Computed values

1. orthorhombic Mg₃LaAs₃ in Pnnm: r²SCAN+rVV10 volume of the conventional unit cell (28 atoms) 706.7 Å³
2. cubic CuPtZr₆ in Pm3̄: r2SCAN meta-GGA volume of the conventional unit cell 161.2 Å³, number of atoms in the cell 8
3. monoclinic Ge₂CO₆ in C2: DFT (PBEsol) volume of the conventional unit cell 200.5 Å³, number of atoms in the cell 18
4. tetragonal InCuPt₂ in I4/mmm: r2SCAN meta-GGA volume of the conventional unit cell 123.7 Å³, number of formula units Z 2
5. Au2Al2Se3S in P1: r2SCAN meta-GGA volume of the conventional unit cell (8 atoms) 169.3 Å³
6. monoclinic BeCdMg₂S₄ in Cm: DFT (PBEsol) volume of the conventional unit cell (Z = 2) 331.7 Å³, volume per atom 20.73 Å³
7. tetragonal RhCoRu₂Hf₈ in I4/mmm: r2SCAN meta-GGA volume of the conventional unit cell 438.5 Å³, number of formula units Z 2
8. Pd2BC2 in I4/mmm: MACE-MPA-0 (machine-learned potential) volume of the conventional unit cell 107.2 Å³, number of atoms in the cell 10